Within PET-OMat-S (machine-learned potential), TaMg4O5 (I4/m, tetragonal) is found to have a volume per atom of 10.3 Å³ per atom.

ZnNi3Y4 (Pmm2, orthorhombic) was studied in r2SCAN, where its interband ε2 at 3 eV equals 10 and its interband ε2 at 5 eV equals 4.6.

Within r2SCAN+rVV10, CrO3 (chromium(VI) oxide) (C2/c, monoclinic) is found to have a CBM effective mass of 13.00 m₀.

Within r2SCAN, Zn2Au3Cu2 (C2/m, monoclinic) is found to have a density of electronic states at εF of 0.28 per eV per atom.